At the r2SCAN + spin-orbit coupling level, free carriers (electrons) in CaMg$_{2}$F$_{6}$ (C2/m, no. 12) shows an absolute Seebeck coefficient S(T = 300 K) at doping level N = 1e+18 cm⁻³ of -425 uV/K, an absolute Seebeck coefficient S(T = 300 K) at doping level N = 1e+19 cm⁻³ of -233 uV/K and an absolute Seebeck coefficient S(T = 300 K) at doping level N = 1e+20 cm⁻³ of -80 uV/K.
According to r2SCAN + spin-orbit coupling, free carriers (electrons) in Al$_{2}$SbP (P-4m2, no. 115) (remark: The undoped crystal's own electrons and holes change the coefficient by 10 μV/K or more up to 10¹⁸ per cm³ at 900 K, and the second set's often at heavier doping and lower temperature too. Those values hang on the gap, and on giving electrons and holes the same relaxation time. r2SCAN usually makes a gap too narrow. HSE06 gives these bands a gap of 1.05 eV) has an absolute Seebeck coefficient S(T = 300 K) at doping level N = 1e+18 cm⁻³ of -380 uV/K, an absolute Seebeck coefficient S(T = 300 K) at doping level N = 1e+19 cm⁻³ of -196 uV/K and an absolute Seebeck coefficient S(T = 300 K) at doping level N = 1e+20 cm⁻³ of -65 uV/K.
At the r2SCAN + spin-orbit coupling level, valence-band holes in Ba$_{5}$Cd$_{2}$Sb$_{4}$O$_{2}$ (C2/m, no. 12) (remark: The undoped crystal's own electrons and holes change the coefficient by 10 μV/K or more up to 10¹⁸ per cm³ at 300 K, up to 10²⁰ at 600 K and up to 10²⁰ at 900 K, and the second set's often at heavier doping and lower temperature too. Those values, of which some even have their sign reversed, hang on the gap, and on giving electrons and holes the same relaxation time. r2SCAN usually makes a gap too narrow. HSE06 gives these bands a gap of 0.37 eV) shows an absolute Seebeck coefficient S(T = 300 K) at doping level N = 1e+18 cm⁻³ of 165 uV/K, an absolute Seebeck coefficient S(T = 300 K) at doping level N = 1e+19 cm⁻³ of 223 uV/K, an absolute Seebeck coefficient S(T = 300 K) at doping level N = 1e+20 cm⁻³ of 82 uV/K and an absolute Seebeck coefficient S(T = 300 K) at doping level N = 1e+21 cm⁻³ of 23 uV/K.
At the HSE06 + spin-orbit coupling level, valence-band holes in double perovskite Sr$_{2}$AlSbO$_{6}$ shows an absolute Seebeck coefficient S(T = 300 K) at doping level N = 1e+18 cm⁻³ of 699 uV/K, an absolute Seebeck coefficient S(T = 300 K) at doping level N = 1e+19 cm⁻³ of 501 uV/K, an absolute Seebeck coefficient S(T = 300 K) at doping level N = 1e+20 cm⁻³ of 306 uV/K and an absolute Seebeck coefficient S(T = 300 K) at doping level N = 1e+21 cm⁻³ of 134 uV/K.
According to r2SCAN + spin-orbit coupling, free carriers (electrons) in dilithium naphthalenedicarboxylate (P2$_{1}$/c, no. 14) has an absolute Seebeck coefficient S(T = 300 K) at doping level N = 1e+18 cm⁻³ of -692 uV/K, an absolute Seebeck coefficient S(T = 300 K) at doping level N = 1e+19 cm⁻³ of -494 uV/K, an absolute Seebeck coefficient S(T = 300 K) at doping level N = 1e+20 cm⁻³ of -298 uV/K and an absolute Seebeck coefficient S(T = 300 K) at doping level N = 1e+21 cm⁻³ of -112 uV/K.
At the HSE06 + spin-orbit coupling level, valence-band holes in zirconium(IV) sulfide (R-3m, no. 166) shows an absolute Seebeck coefficient S(T = 300 K) at doping level N = 1e+18 cm⁻³ of 585 uV/K, an absolute Seebeck coefficient S(T = 300 K) at doping level N = 1e+19 cm⁻³ of 386 uV/K, an absolute Seebeck coefficient S(T = 300 K) at doping level N = 1e+20 cm⁻³ of 188 uV/K and an absolute Seebeck coefficient S(T = 300 K) at doping level N = 1e+21 cm⁻³ of 51 uV/K.
At the r2SCAN + spin-orbit coupling level, free carriers (electrons) in Cu$_{4}$SiP$_{8}$ (I4$_{1}$/a, no. 88) shows an absolute Seebeck coefficient S(T = 300 K) at doping level N = 1e+18 cm⁻³ of -515 uV/K, an absolute Seebeck coefficient S(T = 300 K) at doping level N = 1e+19 cm⁻³ of -330 uV/K, an absolute Seebeck coefficient S(T = 300 K) at doping level N = 1e+20 cm⁻³ of -189 uV/K and an absolute Seebeck coefficient S(T = 300 K) at doping level N = 1e+21 cm⁻³ of -66 uV/K.
According to r2SCAN + spin-orbit coupling, holes in Ca2MgSbN (P4/mmm) (remark: The undoped crystal's own electrons and holes change the coefficient by 10 μV/K or more up to 10¹⁹ per cm³ at 300 K, up to 10¹⁹ at 600 K and up to 10²⁰ at 900 K, and the second set's often at heavier doping and lower temperature too. Those values hang on the gap, and on giving electrons and holes the same relaxation time. r2SCAN usually makes a gap too narrow. HSE06 gives these bands a gap of 0.05 eV) has an absolute Seebeck coefficient S(T = 300 K) at doping level N = 1e+18 cm⁻³ of 76 uV/K, an absolute Seebeck coefficient S(T = 300 K) at doping level N = 1e+19 cm⁻³ of 154 uV/K and an absolute Seebeck coefficient S(T = 300 K) at doping level N = 1e+20 cm⁻³ of 44 uV/K.
At the HSE06 + spin-orbit coupling level, free carriers (electrons) in Ba$_{3}$Al$_{2}$P$_{4}$ (Pnma, no. 62) shows an absolute Seebeck coefficient S(T = 300 K) at doping level N = 1e+18 cm⁻³ of -535 uV/K, an absolute Seebeck coefficient S(T = 300 K) at doping level N = 1e+19 cm⁻³ of -342 uV/K, an absolute Seebeck coefficient S(T = 300 K) at doping level N = 1e+20 cm⁻³ of -186 uV/K and an absolute Seebeck coefficient S(T = 300 K) at doping level N = 1e+21 cm⁻³ of -69 uV/K.
At the r2SCAN + spin-orbit coupling level, valence-band holes in Ga$_{4}$GeSb$_{2}$Se (I-42m, no. 121) (remark: The undoped crystal's own electrons and holes change the coefficient by 10 μV/K or more up to 10¹⁹ per cm³ at 600 K and up to 10¹⁹ at 900 K, and the second set's often at heavier doping and lower temperature too. Those values, of which some even have their sign reversed, hang on the gap, and on giving electrons and holes the same relaxation time. r2SCAN usually makes a gap too narrow. HSE06 gives these bands a gap of 0.58 eV) shows an absolute Seebeck coefficient S(T = 300 K) at doping level N = 1e+18 cm⁻³ of 376 uV/K, an absolute Seebeck coefficient S(T = 300 K) at doping level N = 1e+19 cm⁻³ of 213 uV/K, an absolute Seebeck coefficient S(T = 300 K) at doping level N = 1e+20 cm⁻³ of 92 uV/K and an absolute Seebeck coefficient S(T = 300 K) at doping level N = 1e+21 cm⁻³ of 36 uV/K.
According to HSE06, free carriers (electrons) in PrPt$_{3}$B (P4mm, no. 99) has an absolute Seebeck coefficient S(T = 300 K) at doping level N = 1e+18 cm⁻³ of 0 uV/K, an absolute Seebeck coefficient S(T = 300 K) at doping level N = 1e+19 cm⁻³ of 0 uV/K, an absolute Seebeck coefficient S(T = 300 K) at doping level N = 1e+20 cm⁻³ of 0 uV/K and an absolute Seebeck coefficient S(T = 300 K) at doping level N = 1e+21 cm⁻³ of -2 uV/K.
According to HSE06 + spin-orbit coupling, free carriers (electrons) in Ba$_{4}$Bi$_{2}$O (P2$_{1}$/m, no. 11) has an absolute Seebeck coefficient S(T = 300 K) at doping level N = 1e+18 cm⁻³ of -259 uV/K, an absolute Seebeck coefficient S(T = 300 K) at doping level N = 1e+19 cm⁻³ of -105 uV/K, an absolute Seebeck coefficient S(T = 300 K) at doping level N = 1e+20 cm⁻³ of -60 uV/K and an absolute Seebeck coefficient S(T = 300 K) at doping level N = 1e+21 cm⁻³ of -13 uV/K.
At the HSE06 + spin-orbit coupling level, free carriers (electrons) in BaLa$_{2}$Ti$_{3}$O$_{10}$ (Cmcm, no. 63) shows an absolute Seebeck coefficient S(T = 300 K) at doping level N = 1e+18 cm⁻³ of -473 uV/K, an absolute Seebeck coefficient S(T = 300 K) at doping level N = 1e+19 cm⁻³ of -275 uV/K and an absolute Seebeck coefficient S(T = 300 K) at doping level N = 1e+20 cm⁻³ of -88 uV/K.
According to r2SCAN + spin-orbit coupling, free carriers (electrons) in BaLaAuSeS$_{2}$ (Cmcm, no. 63) has an absolute Seebeck coefficient S(T = 300 K) at doping level N = 1e+18 cm⁻³ of -549 uV/K, an absolute Seebeck coefficient S(T = 300 K) at doping level N = 1e+19 cm⁻³ of -352 uV/K, an absolute Seebeck coefficient S(T = 300 K) at doping level N = 1e+20 cm⁻³ of -168 uV/K and an absolute Seebeck coefficient S(T = 300 K) at doping level N = 1e+21 cm⁻³ of -46 uV/K.
According to HSE06 + spin-orbit coupling, valence-band holes in orthorhombic dicalcium germanide has an absolute Seebeck coefficient S(T = 300 K) at doping level N = 1e+18 cm⁻³ of 432 uV/K, an absolute Seebeck coefficient S(T = 300 K) at doping level N = 1e+19 cm⁻³ of 240 uV/K and an absolute Seebeck coefficient S(T = 300 K) at doping level N = 1e+20 cm⁻³ of 85 uV/K.
According to HSE06 + spin-orbit coupling, holes in Ba3SrO4 (Cmmm) has an absolute Seebeck coefficient S(T = 300 K) at doping level N = 1e+18 cm⁻³ of 576 uV/K, an absolute Seebeck coefficient S(T = 300 K) at doping level N = 1e+19 cm⁻³ of 380 uV/K, an absolute Seebeck coefficient S(T = 300 K) at doping level N = 1e+20 cm⁻³ of 203 uV/K and an absolute Seebeck coefficient S(T = 300 K) at doping level N = 1e+21 cm⁻³ of 82 uV/K.
According to HSE06 + spin-orbit coupling, holes in La3Au3Bi4 (I-43d) has an absolute Seebeck coefficient S(T = 300 K) at doping level N = 1e+18 cm⁻³ of 596 uV/K, an absolute Seebeck coefficient S(T = 300 K) at doping level N = 1e+19 cm⁻³ of 399 uV/K, an absolute Seebeck coefficient S(T = 300 K) at doping level N = 1e+20 cm⁻³ of 214 uV/K and an absolute Seebeck coefficient S(T = 300 K) at doping level N = 1e+21 cm⁻³ of 69 uV/K.
According to HSE06 + spin-orbit coupling, free carriers (electrons) in Li$_{3}$IrH$_{6}$ (Pnma, no. 62) has an absolute Seebeck coefficient S(T = 300 K) at doping level N = 1e+18 cm⁻³ of -476 uV/K, an absolute Seebeck coefficient S(T = 300 K) at doping level N = 1e+19 cm⁻³ of -280 uV/K, an absolute Seebeck coefficient S(T = 300 K) at doping level N = 1e+20 cm⁻³ of -108 uV/K and an absolute Seebeck coefficient S(T = 300 K) at doping level N = 1e+21 cm⁻³ of -27 uV/K.
At the HSE06 + spin-orbit coupling level, valence-band holes in lead uranate (Pbcm, no. 57) shows an absolute Seebeck coefficient S(T = 300 K) at doping level N = 1e+18 cm⁻³ of 483 uV/K, an absolute Seebeck coefficient S(T = 300 K) at doping level N = 1e+19 cm⁻³ of 288 uV/K, an absolute Seebeck coefficient S(T = 300 K) at doping level N = 1e+20 cm⁻³ of 115 uV/K and an absolute Seebeck coefficient S(T = 300 K) at doping level N = 1e+21 cm⁻³ of 26 uV/K.
According to r2SCAN + spin-orbit coupling, valence-band holes in Ba$_{3}$CaGe$_{2}$O$_{8}$ (P-3m1, no. 164) (remark: The holes are so heavy that they may hop rather than move in bands, which the calculation assumes) has an absolute Seebeck coefficient S(T = 300 K) at doping level N = 1e+18 cm⁻³ of 775 uV/K, an absolute Seebeck coefficient S(T = 300 K) at doping level N = 1e+19 cm⁻³ of 577 uV/K, an absolute Seebeck coefficient S(T = 300 K) at doping level N = 1e+20 cm⁻³ of 379 uV/K and an absolute Seebeck coefficient S(T = 300 K) at doping level N = 1e+21 cm⁻³ of 186 uV/K.
At the HSE06 + spin-orbit coupling level, holes in BaCa4Te5 (C2/m) shows an absolute Seebeck coefficient S(T = 300 K) at doping level N = 1e+18 cm⁻³ of 450 uV/K, an absolute Seebeck coefficient S(T = 300 K) at doping level N = 1e+19 cm⁻³ of 257 uV/K, an absolute Seebeck coefficient S(T = 300 K) at doping level N = 1e+20 cm⁻³ of 94 uV/K and an absolute Seebeck coefficient S(T = 300 K) at doping level N = 1e+21 cm⁻³ of 22 uV/K.
At the r2SCAN + spin-orbit coupling level, valence-band holes in HgZnS$_{2}$ (I-42d, no. 122) (remark: The undoped crystal's own electrons and holes change the coefficient by 10 μV/K or more up to 10¹⁸ per cm³ at 900 K, and the second set's often at heavier doping and lower temperature too. Those values hang on the gap, and on giving electrons and holes the same relaxation time. r2SCAN usually makes a gap too narrow. HSE06 gives these bands a gap of 1.62 eV) shows an absolute Seebeck coefficient S(T = 300 K) at doping level N = 1e+18 cm⁻³ of 544 uV/K, an absolute Seebeck coefficient S(T = 300 K) at doping level N = 1e+19 cm⁻³ of 351 uV/K, an absolute Seebeck coefficient S(T = 300 K) at doping level N = 1e+20 cm⁻³ of 185 uV/K and an absolute Seebeck coefficient S(T = 300 K) at doping level N = 1e+21 cm⁻³ of 62 uV/K.
At the HSE06 + spin-orbit coupling level, valence-band holes in Ca$_{2}$InVO$_{6}$ (P2$_{1}$/c, no. 14) shows an absolute Seebeck coefficient S(T = 300 K) at doping level N = 1e+18 cm⁻³ of 743 uV/K, an absolute Seebeck coefficient S(T = 300 K) at doping level N = 1e+19 cm⁻³ of 545 uV/K, an absolute Seebeck coefficient S(T = 300 K) at doping level N = 1e+20 cm⁻³ of 351 uV/K and an absolute Seebeck coefficient S(T = 300 K) at doping level N = 1e+21 cm⁻³ of 174 uV/K.
According to HSE06 + spin-orbit coupling, electrons in Sr2InTaO6 (C2/m) has an absolute Seebeck coefficient S(T = 300 K) at doping level N = 1e+18 cm⁻³ of -434 uV/K, an absolute Seebeck coefficient S(T = 300 K) at doping level N = 1e+19 cm⁻³ of -241 uV/K, an absolute Seebeck coefficient S(T = 300 K) at doping level N = 1e+20 cm⁻³ of -85 uV/K and an absolute Seebeck coefficient S(T = 300 K) at doping level N = 1e+21 cm⁻³ of -58 uV/K.